Computed values

BaLaCuTe3 (space group P21/m) by r2SCAN+rVV10 => splitting of the top two valence bands 0.01 eV
IrZnIn (space group Imma) by r²SCAN => shear elastic modulus 61.1 GPa, Young's modulus E 159 GPa, transverse contraction ratio 0.30, density 10.7 g/cm3, bulk modulus −V(∂P/∂V) 132 GPa, A^U 1.3